First-principles data

* CdCrSnS4 (Imma): r²SCAN J_s 0.18 T, spin polarization of the density of states at the Fermi level 29 %
* HfNi14Ga (P4/mmm): r²SCAN J_s 0.47 T, spin polarization of the density of states at the Fermi level -75 %
* triclinic C₁₄H₁₄CuN₂O₆ (P1̄, #2): r2SCAN+rVV10 J_s 0.032 T
* hexagonal Hf₃Co₂IrGa₃ (P6̄2m, #189): r²SCAN J_s 0.022 T, spin polarization of the density of states at the Fermi level 6 %
* Sc5Co2Te (I4/mcm): r²SCAN J_s 0.077 T, spin polarization of the density of states at the Fermi level -5 %
* rhombohedral Nb₂MoTe₂Se₄ (R3m, #160): r2SCAN+rVV10 J_s 0.093 T, spin polarization of the density of states at the Fermi level -54 %
* tetragonal La₂Co₃As₄ (P4̄m2, #115): r²SCAN J_s 0.062 T, spin polarization of the density of states at the Fermi level 5 %
* monoclinic Ni₂MnTe₃ (P2₁/m, #11): r2SCAN+rVV10 J_s 0.22 T, spin polarization of the density of states at the Fermi level 34 %
* orthorhombic VOTe (Pmmn, #59): r2SCAN+rVV10 J_s 0.33 T, spin polarization of the density of states at the Fermi level 50 %
* monoclinic C₇H₅FeNO₅ (P2₁/c, #14): r2SCAN+rVV10 J_s 0.26 T
* orthorhombic vanadium(III) oxyfluoride (Pmn2₁, #31): r2SCAN+U J_s 0.71 T
* hexagonal Hf₆MnTe₂ (P6̄2m, #189): r²SCAN J_s 0.14 T, spin polarization of the density of states at the Fermi level 7 %
* tetragonal RhPt₂ (I4/mmm, #139): r²SCAN J_s 0.52 T, spin polarization of the density of states at the Fermi level 11 %
* CrCo2 (Cmcm): r²SCAN J_s 1.06 T, spin polarization of the density of states at the Fermi level -17 %
* monoclinic ordered Sr₁.₅Ca₃.₅Ga₂ (C2/m, #12): r²SCAN J_s 0.001 T, spin polarization of the density of states at the Fermi level 71 %
* triclinic Tl₂PbUBr₈ (P1̄, #2): r2SCAN+U J_s 0.050 T
* monoclinic Cs₂UBr₅F (Cm, #8): r2SCAN+U J_s 0.067 T
* tetragonal Sc₄FeGa₃ (P4/mmm, #123): r²SCAN J_s 0.079 T, spin polarization of the density of states at the Fermi level -14 %
* trigonal Ba₆NiPt (P3̄1c, #163): r²SCAN J_s 0.006 T, spin polarization of the density of states at the Fermi level -6 %
* tetragonal Ta₂FeRh (P4/mmm, #123): r²SCAN J_s 0.046 T, spin polarization of the density of states at the Fermi level 9 %
* orthorhombic Cu₂AlCl₆ (Ibam, #72): r2SCAN+rVV10 J_s 0.053 T, spin polarization of the density of states at the Fermi level -100 %
* cubic Cu₆ZnO₈ (Fm3̄m, #225): r²SCAN J_s 0.12 T, spin polarization of the density of states at the Fermi level 51 %
* Li2UPuBr8 (P2/m): r2SCAN+U J_s 0.24 T
* rhombohedral MgNi₂SbO₆ (R3, #146): r2SCAN+U J_s 0.34 T, spin polarization of the density of states at the Fermi level 100 %
* trigonal V₁₀Ge₇ (P3̄1m, #162): r²SCAN J_s 0.083 T, spin polarization of the density of states at the Fermi level -3 %
* orthorhombic CoPt(NH₃)₄(C₂O₄)₂·4H₂O (I222, #23): r2SCAN+U+rVV10 J_s 0.092 T
* cubic NbFe₄Ga (F4̄3m, #216): r²SCAN J_s 1.16 T, spin polarization of the density of states at the Fermi level 23 %
* VCo2Pt6 (Fmmm): r²SCAN J_s 0.35 T, spin polarization of the density of states at the Fermi level -42 %
* tetragonal Fe₂RhSi (P4mm, #99): r²SCAN J_s 1.24 T, spin polarization of the density of states at the Fermi level 39 %
* PaHCl (R-3m): r2SCAN+rVV10 J_s 0.21 T, spin polarization of the density of states at the Fermi level 65 %
* triclinic C₁₁H₁₀Cl₂N₂NiO (P1̄, #2): r2SCAN+rVV10 J_s 0.081 T
* cubic Hf₃ZrN₃ (I4̄3m, #217): r²SCAN J_s 0.060 T, spin polarization of the density of states at the Fermi level 12 %